Calculated properties

When ZrW2O8 (P213) is measured, the density is 5.072 g/cm³. We ran r²SCAN+rVV10 on trigonal ZrW₂O₈ (P3̄m1, no. 164) (remark: elastically unstable) and found that its D_calc is 5.86 g/cm³. We ran vdW-DF-cx on GaB3N2P2 (Imm2) (remark: doubtful) and found that its harmonic mean of the directional hole effective masses is 1.407 mₑ. When a zinc self-interstitial in tetragonal Zn₄BeS₅ (I4̄m2, no. 119) is calculated with r²SCAN with HSE06 band edges (remark: further charges may be stable), the number of unpaired electrons in the +2 charge state is 0.00, the number of unpaired electrons in the +1 charge state is 1 and the number of unpaired electrons in the 0 charge state is 0.00. We ran DFT (LDA) on monoclinic ordered CdS₀.₇₅Te₀.₂₅ (Pm, no. 6) (remark: doubtful: the gap is so narrow that the bands may be inverted) and found that its electron effective mass m* is 0.08 mₑ. We ran DFT-r2SCAN on rhombohedral SrLa₃Ir₈ (R3m, no. 160) and found that its PDOS(E_F) of strontium 4d orbitals per eV per atom of Sr is 0.19, its PDOS(E_F) of lanthanum 5d orbitals per eV per atom of La is 0.30, its PDOS(E_F) of lanthanum 4f orbitals per eV per atom of La is 0.050 and its PDOS(E_F) of iridium 5d orbitals per eV per atom of Ir is 1.02. When tetragonal SnHg₂MgTe₄ (I4̄, no. 82) is calculated with TASK, the harmonic mean of the directional hole effective masses is 0.865 mₑ. We ran DFT-HSE06 on a neutral Ti vacancy (4-fold site) in Ti4ZnN2 (Cmcm) (42-atom cell) and found that its mean density of states in a window of roughly ±0.4 eV centred on E_F is 0.350 states/eV per atom. When tetragonal CaZn₂Si₂ (P4/nmm, no. 129) is calculated with DFT-r2SCAN, the lightness (L*) is 75, the a* is 1, the CIELAB yellow-blue coordinate b* is -8 and the C* value in CIELAB color space is 8. When monoclinic CsNaPbS₂ (C2/m, no. 12) is calculated with r²SCAN+rVV10 shifted to the HSE06 gap, the refractive index n (λ → ∞) is 2.18, the high-frequency dielectric constant ε_∞ is 4.77, the refractive index n (λ = 589 nm) is 2.36, the long-wavelength birefringence is 0.134, the Δn at 589 nm is 0.218 and the optical absorption edge at 1 μm⁻¹ (direct transitions only) is 2.68 eV. We ran r²SCAN+rVV10 with HSE06 band edges on carbon on the arsenic site in orthorhombic Sr₃SnAs₄ (Pnma, no. 62) (Wyckoff 8d, x = 0.13, y = 0.53, z = 0.96, optimal growth conditions for forming this defect) and found that its E_form at the VBM (q = +3) is 3.29 eV, its E_form at the VBM (q = +1) is 3.26 eV, its E_form at the VBM (q = 0) is 3.52 eV and its E_form at the VBM (q = -1) is 3.82 eV. When RbCu2TaSe4 (Ama2) is calculated with r²SCAN and r²SCAN+rVV10 (remark: signs depend on the cell's orientation), the ionic Pockels tensor component r51^ion is -0.15 pm/V, the ionic Pockels tensor component r23^ion is -0.08 pm/V, the ionic Pockels tensor component r42^ion is 0.08 pm/V, the ionic Pockels tensor component r13^ion is 0.33 pm/V and the ionic Pockels tensor component r33^ion is 0.25 pm/V. We ran DFT-r2SCAN on cubic Li₃Hg (Fm3̄m, no. 225) and found that its electron-phonon interaction constant λ_el-ph is 0.82, its proportion of the total e-ph coupling strength λ carried by the three lowest-lying branches is 68 %, its critical temperature for superconductivity is 2.6 K, its anisotropic superconducting transition temperature is 2.8 K, its superconducting transition temperature from the McMillan formula is 3.3 K and its T_c^AD is 3.5 K. We ran r²SCAN+rVV10 on NaAgNpCl6 (P-31c) and found that its m(Np) is 2.88 μ_B. We ran r²SCAN+U on triclinic SrTi₄O₈ (P1̄, no. 2) and found that its maximum spin moment within an atomic sphere is 0.64 μ_B and its energy of the most stable non-altermagnetic spin configuration with respect to the most stable altermagnetic one is -13 meV per magnetic atom. When monoclinic Tl₃Pb₂UTe₆ (C2/m, no. 12) is calculated with r²SCAN+rVV10, the maximum spin moment within an atomic sphere is 1.79 μ_B. We ran r²SCAN+rVV10 on triclinic C₁₂H₁₈Cu₄I₄N₄ (P1̄, no. 2) and found that its second-order elastic constant C11 is 36.4 GPa, its second-order elastic constant C12 is 11.5 GPa, its second-order elastic constant C13 is 13.7 GPa, its second-order elastic constant C22 is 34.1 GPa, its second-order elastic constant C23 is 19.8 GPa and its second-order elastic constant C33 is 26.6 GPa. When positive charge carriers (holes) in monoclinic RhAsP (P2₁/c, no. 14) is calculated with r²SCAN with spin–orbit coupling (remark: The undoped crystal's own electrons and holes change the coefficient by 10 μV/K or more up to 10¹⁸ per cm³ at 600 K and up to 10¹⁹ at 900 K, and the second set's often at heavier doping and lower temperature too. Those values hang on the gap, and on giving electrons and holes the same relaxation time. r2SCAN usually makes a gap too narrow. HSE06 gives these bands a gap of 0.87 eV), the maximum PF/τ at 300 K is 14 ×10¹⁰ W/(m K² s), the maximum PF/τ at 600 K is 44 ×10¹⁰ W/(m K² s) and the maximum PF/τ at 900 K is 75 ×10¹⁰ W/(m K² s). When monoclinic CrCl₂ (P2₁/c, no. 14) is calculated with r²SCAN+U, the Cr–Cl nearest-neighbor distance is 2.39 Å. We ran PBEsol+DMFT on orthorhombic Co₈Al₇W (Cmmm, no. 65) (dopant pair: middle) and found that its maximum long-time d-shell magnetic moment in the paramagnetic phase is 0.342 μ_B and its max. d-shell μ_inst is 1.394 μ_B. We ran DFT-r2SCAN on a (101̄1) slab of trigonal SrBi₂O₆ (P3̄1m, no. 162) (top layer O, then O and Bi) and found that its occupied surface-state level above the bulk VBM is 0.50 eV and its directionally averaged tensile surface stress is 0.8 N/m. We ran DFT-PBEsol on a (011) slab of orthorhombic Ti₂ReSi (Ama2, no. 40) and found that its surface energy σ is 2.35 J/m2. When monoclinic Ba₂Fe₂Ge₂N (C2/m, no. 12) is calculated with DFT-r2SCAN, the plasma frequency ω_p is 1.79 eV, the rms Fermi velocity ⟨v_F²⟩^(1/2) is 2.55 ×10⁵ m/s, the ρ_0 × λ is 46.2 ×10⁻¹⁶ Ω m², the lowest plasma frequency ω_p is 1.05 eV, the maximum plasma energy ħω_p is 2.45 eV and the ρ_0λ along the best axis is 26.9 ×10⁻¹⁶ Ω m². We ran r²SCAN+rVV10 on triclinic C₂₄H₂₀FeN₁₀O₂ (P1̄, no. 2) and found that its effective mass of holes at an angle of 10° to [111] is 36 mₑ. When hydrogen at an interstitial site in tetragonal CuAlI₄ (I4̄, no. 82) is calculated with r²SCAN, against HSE06's band edges, the position of the defect's donor level below E_CBM is 2.61 eV, the acceptor ionization energy is 1.82 eV, the depth of the deepest CTL from the closest band edge is 1.82 eV and the ΔE_form(H_i, q = +1) at the VBM is 0.87 eV.